GGA-PBE run on CoIr2NiSi4 (Pm) finished: conventional cell volume (8 atoms) = 107.3 Å³
GGA-PBEsol run on orthorhombic B2CoMn3 (Fmm2) finished: unit cell volume (Z = 4) = 204.4 Å³
r2SCAN+D3(BJ) run on hexagonal As2VZr (P6_3mc) (remark: not the ground state) finished: unit cell volume (Z = 2) = 148.5 Å³
vdW-DF2 run on V12W2SiGe (Fm-3) finished: unit cell volume = 928.6 Å³, number of atoms in the cell = 64
rVV10 run on trigonal Se4SnW (P3m1) finished: conventional cell volume (6 atoms) = 147.2 Å³
r²SCAN run on triclinic Cs2SeTe3Ti2 (P1) finished: cell volume V = 330.7 Å³, number of formula units Z = 1, volume per atom = 41.34 Å³
vdW-DF2 run on hexagonal cesium arsenide (P6_3cm) finished: unit cell volume = 1282 Å³, number of formula units Z = 6
GGA-PBE run on RuB (P63/mmc) finished: unit cell volume = 40.84 Å³, number of formula units Z = 2, volume per atom = 10.21 Å³
GGA-PBEsol run on trigonal CNbW (P3m1) finished: unit-cell volume = 38.91 Å³, number of formula units Z = 1
GGA-PBEsol run on GaAlAsSb (P3m1) finished: volume of the conventional unit cell = 102.8 Å³, number of formula units Z = 1, volume per atom = 25.70 Å³
r²SCAN run on Ni5In2Bi (I4/mmm) finished: volume of the conventional unit cell = 233.7 Å³, number of atoms in the cell = 16
AM05 run on Cs2ZnSi (Cmcm) finished: unit-cell volume = 596.2 Å³, number of formula units Z = 4, volume per atom = 37.26 Å³
r²SCAN run on TiFe3Co8Si4 (Pm-3m) finished: unit cell volume (Z = 1) = 178.6 Å³
GGA-PBEsol run on Ba4Sn2TiRuO12 (I4/mmm) finished: unit cell volume = 536.8 Å³, number of atoms in the cell = 40, volume per atom = 13.42 Å³
r2SCAN+rVV10 run on orthorhombic FeGeTe3 (Pca2_1) finished: cell volume V (80 atoms) = 1903 Å³, volume per atom = 23.79 Å³
SevenNet-l3i5 (machine-learned potential) run on TaGe (P213) finished: volume of the conventional unit cell (Z = 4) = 137.5 Å³, volume per atom = 17.19 Å³
revPBE+D3 run on cubic La3Te4 (I-43d) finished: unit cell volume (Z = 4) = 857.1 Å³, volume per atom = 30.61 Å³
r²SCAN run on hexagonal BaNi2Sn (P6_3/mmc) finished: unit cell volume (Z = 2) = 186.2 Å³, volume per atom = 23.28 Å³
r2SCAN+rVV10 run on monoclinic BaP2Se4Si3 (P2_1) finished: volume of the unit cell (20 atoms) = 494.2 Å³
r²SCAN run on orthorhombic AlGaYZn2 (F222) finished: unit cell volume = 359.2 Å³, number of formula units Z = 4
SevenNet-l3i5 (machine-learned potential) run on rhombohedral In5SSe2Te2 (R3m) finished: unit cell volume (hexagonal axes) = 831.1 Å³, number of formula units Z = 3
r2SCAN+rVV10 run on EuI2 (Pnma) finished: volume of the conventional unit cell (12 atoms) = 487.7 Å³
GGA-PBEsol run on trigonal BaGaGeH (P3m1) finished: volume of the unit cell = 81.68 Å³, number of atoms in the cell = 4
PBE+D3 run on rhombohedral SbSe3Sr (R-3) finished: volume of the conventional unit cell (hexagonal axes, Z = 6) = 974.7 Å³